DFT results

| compound | space group | functional | remark | result |
|---|---|---|---|---|
| SnTeSe4 | No. 10 | HSE06 with spin–orbit coupling | - | undoped electrical conductivity over relaxation time along the best-conducting direction at 300 K 0.041 ×10¹⁸ per Ω m s; undoped electrical conductivity over relaxation time along the best-conducting direction at 600 K 0.89 ×10¹⁸ per Ω m s; undoped electrical conductivity over relaxation time along the best-conducting direction at 900 K 3.1 ×10¹⁸ per Ω m s; electrical conductivity divided by relaxation time (undoped, second-best conducting axis, 300 K) 0.028 ×10¹⁸ per Ω m s; electrical conductivity divided by relaxation time (undoped, second-best conducting axis, 600 K) 0.74 ×10¹⁸ per Ω m s; electrical conductivity divided by relaxation time (undoped, second-best conducting axis, 900 K) 2.7 ×10¹⁸ per Ω m s |
| arsenic triselenide (As2Se3) | No. 164 | r2SCAN with spin–orbit coupling | The undoped crystal's own electrons and holes change the coefficient by 10 μV/K or more up to 10¹⁸ per cm³ at 600 K and up to 10¹⁹ at 900 K, and the second set's often at heavier doping and lower temperature too. Those values, of which some even have their sign reversed, hang on the gap, and on giving electrons and holes the same relaxation time. r2SCAN usually makes a gap too narrow. HSE06 gives these bands a gap of 0.83 eV | intrinsic σ/τ at 600 K 0.032 ×10¹⁸ per Ω m s; intrinsic σ/τ at 900 K 0.46 ×10¹⁸ per Ω m s |
| InAl2Sb3 | No. 9 | r2SCAN with spin–orbit coupling | The undoped crystal's own electrons and holes change the coefficient by 10 μV/K or more up to 10¹⁸ per cm³ at 900 K, and the second set's often at heavier doping and lower temperature too. Those values hang on the gap, and on giving electrons and holes the same relaxation time. r2SCAN usually makes a gap too narrow. HSE06 gives these bands a gap of 1.39 eV | undoped electrical conductivity over relaxation time along the best-conducting direction at 600 K 0.00015 ×10¹⁸ per Ω m s; undoped electrical conductivity over relaxation time along the best-conducting direction at 900 K 0.012 ×10¹⁸ per Ω m s; electrical conductivity divided by relaxation time (undoped, second-best conducting axis, 600 K) 0.00013 ×10¹⁸ per Ω m s; electrical conductivity divided by relaxation time (undoped, second-best conducting axis, 900 K) 0.010 ×10¹⁸ per Ω m s; σ/τ (no doping, third principal direction, T = 600 K) 0.00012 ×10¹⁸ per Ω m s; σ/τ (no doping, third principal direction, T = 900 K) 0.0094 ×10¹⁸ per Ω m s |
| Bi3SeS3 | P21/m | r2SCAN with spin–orbit coupling | The undoped crystal's own electrons and holes change the coefficient by 10 μV/K or more up to 10²¹ per cm³ at 300 K, up to 10²¹ at 600 K and up to 10²¹ at 900 K, and the second set's often at heavier doping and lower temperature too. Those values, of which some even have their sign reversed, hang on the overlap, and on giving electrons and holes the same relaxation time. r2SCAN can close a real gap. HSE06 gives these bands no gap | undoped electrical conductivity over relaxation time along the best-conducting direction at 300 K 370 ×10¹⁸ per Ω m s; undoped electrical conductivity over relaxation time along the best-conducting direction at 600 K 360 ×10¹⁸ per Ω m s; undoped electrical conductivity over relaxation time along the best-conducting direction at 900 K 350 ×10¹⁸ per Ω m s; electrical conductivity divided by relaxation time (undoped, second-best conducting axis, 300 K) 230 ×10¹⁸ per Ω m s; electrical conductivity divided by relaxation time (undoped, second-best conducting axis, 600 K) 230 ×10¹⁸ per Ω m s; electrical conductivity divided by relaxation time (undoped, second-best conducting axis, 900 K) 220 ×10¹⁸ per Ω m s |
| BaPtSi | No. 198 | HSE06 with spin–orbit coupling | - | intrinsic σ/τ at 300 K 120 ×10¹⁸ per Ω m s; intrinsic σ/τ at 600 K 120 ×10¹⁸ per Ω m s; intrinsic σ/τ at 900 K 120 ×10¹⁸ per Ω m s |
| ordered Hg0.5Zn0.5Te | No. 31 | r2SCAN with spin–orbit coupling | The undoped crystal's own electrons and holes change the coefficient by 10 μV/K or more up to 10¹⁸ per cm³ at 600 K and up to 10¹⁹ at 900 K, and the second set's often at heavier doping and lower temperature too. Those values, of which some even have their sign reversed, hang on the gap, and on giving electrons and holes the same relaxation time. r2SCAN usually makes a gap too narrow. HSE06 gives these bands a gap of 0.69 eV | intrinsic σ/τ at 600 K 0.11 ×10¹⁸ per Ω m s; intrinsic σ/τ at 900 K 0.51 ×10¹⁸ per Ω m s |
| HfTi2N4 | No. 63 | r2SCAN with spin–orbit coupling | The undoped crystal's own electrons and holes change the coefficient by 10 μV/K or more up to 10²¹ per cm³ at 300 K, up to 10²¹ at 600 K and up to 10²¹ at 900 K, and the second set's often at heavier doping and lower temperature too. Those values hang on the overlap, and on giving electrons and holes the same relaxation time. r2SCAN can close a real gap. HSE06 gives these bands no gap | σa/τ (undoped, 300 K) 27 ×10¹⁸ per Ω m s; σa/τ (undoped, 600 K) 29 ×10¹⁸ per Ω m s; σa/τ (undoped, 900 K) 34 ×10¹⁸ per Ω m s; intrinsic b-axis conductivity per unit relaxation time (σb/τ) at T = 300 K 19 ×10¹⁸ per Ω m s; intrinsic b-axis conductivity per unit relaxation time (σb/τ) at T = 600 K 20 ×10¹⁸ per Ω m s; intrinsic b-axis conductivity per unit relaxation time (σb/τ) at T = 900 K 22 ×10¹⁸ per Ω m s |
| Ba5P2O2 | No. 46 | r2SCAN with spin–orbit coupling | - | intrinsic σ/τ at 900 K 0.00085 ×10¹⁸ per Ω m s |
| shandite-type Co3InSnS2 | - | r2SCAN with spin–orbit coupling | The undoped crystal's own electrons and holes change the coefficient by 10 μV/K or more up to 10¹⁹ per cm³ at 300 K, up to 10²⁰ at 600 K and up to 10²¹ at 900 K, and the second set's often at heavier doping and lower temperature too. Those values hang on the gap, and on giving electrons and holes the same relaxation time. r2SCAN usually makes a gap too narrow. HSE06 gives these bands a gap of 0.62 eV | σa/τ (undoped, 300 K) 0.055 ×10¹⁸ per Ω m s; σa/τ (undoped, 600 K) 1.6 ×10¹⁸ per Ω m s; σa/τ (undoped, 900 K) 5.6 ×10¹⁸ per Ω m s; undoped conductivity σ along lattice vector c divided by scattering time τ at 300 K 0.13 ×10¹⁸ per Ω m s; undoped conductivity σ along lattice vector c divided by scattering time τ at 600 K 3.3 ×10¹⁸ per Ω m s; undoped conductivity σ along lattice vector c divided by scattering time τ at 900 K 10 ×10¹⁸ per Ω m s |
| tantalum diarsenide (TaAs2) | No. 12 | r2SCAN with spin–orbit coupling | The undoped crystal's own electrons and holes change the coefficient by 10 μV/K or more up to 10²⁰ per cm³ at 300 K, up to 10²⁰ at 600 K and up to 10²¹ at 900 K, and the second set's often at heavier doping and lower temperature too. Those values, of which some even have their sign reversed, hang on the overlap, and on giving electrons and holes the same relaxation time. r2SCAN can close a real gap. HSE06 gives these bands no gap | intrinsic σ/τ at 300 K 20 ×10¹⁸ per Ω m s; intrinsic σ/τ at 600 K 27 ×10¹⁸ per Ω m s; intrinsic σ/τ at 900 K 35 ×10¹⁸ per Ω m s |
| RhBi2 | No. 14 | HSE06 with spin–orbit coupling | - | σ/τ (no doping, third principal direction, T = 300 K) 6.6 ×10¹⁸ per Ω m s; σ/τ (no doping, third principal direction, T = 600 K) 13 ×10¹⁸ per Ω m s; σ/τ (no doping, third principal direction, T = 900 K) 24 ×10¹⁸ per Ω m s |
| Te2Se | No. 186 | r2SCAN with spin–orbit coupling | The undoped crystal's own electrons and holes change the coefficient by 10 μV/K or more up to 10¹⁹ per cm³ at 600 K and up to 10²⁰ at 900 K, and the second set's often at heavier doping and lower temperature too. Those values, of which some even have their sign reversed, hang on the gap, and on giving electrons and holes the same relaxation time. r2SCAN usually makes a gap too narrow. HSE06 gives these bands a gap of 0.41 eV | σa/τ (undoped, 300 K) 0.0070 ×10¹⁸ per Ω m s; σa/τ (undoped, 600 K) 0.44 ×10¹⁸ per Ω m s; σa/τ (undoped, 900 K) 2.2 ×10¹⁸ per Ω m s; undoped conductivity σ along lattice vector c divided by scattering time τ at 300 K 0.0043 ×10¹⁸ per Ω m s; undoped conductivity σ along lattice vector c divided by scattering time τ at 600 K 0.23 ×10¹⁸ per Ω m s; undoped conductivity σ along lattice vector c divided by scattering time τ at 900 K 1.2 ×10¹⁸ per Ω m s |
| SrCuScTe2S | Cmcm | r2SCAN with spin–orbit coupling | The undoped crystal's own electrons and holes change the coefficient by 10 μV/K or more up to 10¹⁸ per cm³ at 600 K and up to 10¹⁹ at 900 K, and the second set's often at heavier doping and lower temperature too. Those values hang on the gap, and on giving electrons and holes the same relaxation time. r2SCAN usually makes a gap too narrow. HSE06 gives these bands a gap of 0.90 eV | undoped conductivity σ along lattice vector c divided by scattering time τ at 300 K 6e-05 ×10¹⁸ per Ω m s; undoped conductivity σ along lattice vector c divided by scattering time τ at 600 K 0.014 ×10¹⁸ per Ω m s; undoped conductivity σ along lattice vector c divided by scattering time τ at 900 K 0.11 ×10¹⁸ per Ω m s |
| CaBi2O5 | Cmcm | HSE06 with spin–orbit coupling | - | σa/τ (undoped, 300 K) 550 ×10¹⁸ per Ω m s; σa/τ (undoped, 600 K) 550 ×10¹⁸ per Ω m s; σa/τ (undoped, 900 K) 540 ×10¹⁸ per Ω m s; intrinsic b-axis conductivity per unit relaxation time (σb/τ) at T = 900 K 11 ×10¹⁸ per Ω m s |
| InSiP3 | No. 62 | HSE06 with spin–orbit coupling | - | intrinsic σ/τ at 300 K 0.00012 ×10¹⁸ per Ω m s; intrinsic σ/τ at 600 K 0.046 ×10¹⁸ per Ω m s; intrinsic σ/τ at 900 K 0.44 ×10¹⁸ per Ω m s |
| Pb6Se5 | No. 12 | HSE06 with spin–orbit coupling | - | undoped electrical conductivity over relaxation time along the best-conducting direction at 300 K 52 ×10¹⁸ per Ω m s; undoped electrical conductivity over relaxation time along the best-conducting direction at 600 K 64 ×10¹⁸ per Ω m s; undoped electrical conductivity over relaxation time along the best-conducting direction at 900 K 78 ×10¹⁸ per Ω m s; electrical conductivity divided by relaxation time (undoped, second-best conducting axis, 300 K) 42 ×10¹⁸ per Ω m s; electrical conductivity divided by relaxation time (undoped, second-best conducting axis, 600 K) 49 ×10¹⁸ per Ω m s; electrical conductivity divided by relaxation time (undoped, second-best conducting axis, 900 K) 56 ×10¹⁸ per Ω m s |
| PtIn6Ga2O8 | No. 225 | HSE06 with spin–orbit coupling | - | intrinsic σ/τ at 900 K 0.0019 ×10¹⁸ per Ω m s |
| Ta2PdS6 | No. 12 | r2SCAN with spin–orbit coupling | The undoped crystal's own electrons and holes change the coefficient by 10 μV/K or more up to 10²⁰ per cm³ at 300 K, up to 10²⁰ at 600 K and up to 10²⁰ at 900 K, and the second set's often at heavier doping and lower temperature too. Those values, of which some even have their sign reversed, hang on the overlap, and on giving electrons and holes the same relaxation time. r2SCAN can close a real gap. HSE06 gives these bands a gap of 0.32 eV | intrinsic σ/τ at 300 K 9.9 ×10¹⁸ per Ω m s; intrinsic σ/τ at 600 K 18 ×10¹⁸ per Ω m s; intrinsic σ/τ at 900 K 25 ×10¹⁸ per Ω m s |
| Ba3MgGe2 | No. 72 | HSE06 with spin–orbit coupling | - | intrinsic σ/τ at 300 K 0.00020 ×10¹⁸ per Ω m s; intrinsic σ/τ at 600 K 0.061 ×10¹⁸ per Ω m s; intrinsic σ/τ at 900 K 0.52 ×10¹⁸ per Ω m s |
| AuIn5S8 | No. 216 | r2SCAN with spin–orbit coupling | The undoped crystal's own electrons and holes change the coefficient by 10 μV/K or more up to 10²⁰ per cm³ at 300 K, up to 10²⁰ at 600 K and up to 10²¹ at 900 K, and the second set's often at heavier doping and lower temperature too. Those values, of which some even have their sign reversed, hang on the gap, and on giving electrons and holes the same relaxation time. r2SCAN usually makes a gap too narrow. HSE06 gives these bands a gap of 0.56 eV | intrinsic σ/τ at 300 K 0.61 ×10¹⁸ per Ω m s; intrinsic σ/τ at 600 K 2.6 ×10¹⁸ per Ω m s; intrinsic σ/τ at 900 K 5.2 ×10¹⁸ per Ω m s |
| ordered HgTe0.25Se0.5S0.25 | No. 121 | r2SCAN with spin–orbit coupling | The undoped crystal's own electrons and holes change the coefficient by 10 μV/K or more up to 10¹⁹ per cm³ at 300 K, up to 10²⁰ at 600 K and up to 10²⁰ at 900 K, and the second set's often at heavier doping and lower temperature too. Those values, of which some even have their sign reversed, hang on the gap, and on giving electrons and holes the same relaxation time. r2SCAN usually makes a gap too narrow. HSE06 gives these bands a gap of 0.03 eV | intrinsic σ/τ at 300 K 0.77 ×10¹⁸ per Ω m s; intrinsic σ/τ at 600 K 2.1 ×10¹⁸ per Ω m s; intrinsic σ/τ at 900 K 3.8 ×10¹⁸ per Ω m s |
| HfCoAs | No. 62 | r2SCAN with spin–orbit coupling | The undoped crystal's own electrons and holes change the coefficient by 10 μV/K or more up to 10²¹ per cm³ at 300 K, up to 10²¹ at 600 K and up to 10²¹ at 900 K, and the second set's often at heavier doping and lower temperature too. Those values, of which some even have their sign reversed, hang on the overlap, and on giving electrons and holes the same relaxation time. r2SCAN can close a real gap. HSE06 gives these bands no gap | undoped conductivity σ along lattice vector c divided by scattering time τ at 300 K 10 ×10¹⁸ per Ω m s; undoped conductivity σ along lattice vector c divided by scattering time τ at 600 K 19 ×10¹⁸ per Ω m s; undoped conductivity σ along lattice vector c divided by scattering time τ at 900 K 27 ×10¹⁸ per Ω m s |
| BaCaZnSb2 | No. 36 | r2SCAN with spin–orbit coupling | The undoped crystal's own electrons and holes change the coefficient by 10 μV/K or more up to 10¹⁸ per cm³ at 300 K, up to 10¹⁹ at 600 K and up to 10¹⁹ at 900 K, and the second set's often at heavier doping and lower temperature too. Those values, of which some even have their sign reversed, hang on the gap, and on giving electrons and holes the same relaxation time. r2SCAN usually makes a gap too narrow. HSE06 gives these bands a gap of 0.36 eV | intrinsic σ/τ at 300 K 0.019 ×10¹⁸ per Ω m s; intrinsic σ/τ at 600 K 0.40 ×10¹⁸ per Ω m s; intrinsic σ/τ at 900 K 1.4 ×10¹⁸ per Ω m s |
| CdInPSe | No. 160 | r2SCAN with spin–orbit coupling | The undoped crystal's own electrons and holes change the coefficient by 10 μV/K or more up to 10¹⁸ per cm³ at 900 K, and the second set's often at heavier doping and lower temperature too. Those values hang on the gap, and on giving electrons and holes the same relaxation time. r2SCAN usually makes a gap too narrow. HSE06 gives these bands a gap of 1.29 eV | intrinsic σ/τ at 600 K 0.00040 ×10¹⁸ per Ω m s; intrinsic σ/τ at 900 K 0.016 ×10¹⁸ per Ω m s |